Simulation summary

With r²SCAN, we obtain for BaCaAg2P2 (space group P-3m1, #164) (at 300 K) a phonon frequency at which cumulative κ_lat reaches 50% of the total of 55 1/cm and a phonon frequency at which cumulative κ_lat reaches 90% of the total of 118 1/cm. Calculations on CsAmI3 (space group Cmcm, #63) with r2SCAN+rVV10 yield a Nv at 300 K of 3.1e+20 cm⁻³, a separation of the two highest valence bands in the VBM spin channel of 0.00 eV and a separation of the valence-band edges of the two spin channels of 2.76 eV. Calculations on Sb-121 Mossbauer data on YVRh2Sb2 (space group Pmn21, #31) with r²SCAN yield a site-averaged isomer shift δIS (rel. to InSb) of 2.14 mm/s. With r²SCAN, we obtain for Mg14ZnSn (space group P-6m2, #187) an enthalpy of formation of 0.0 eV atom⁻¹.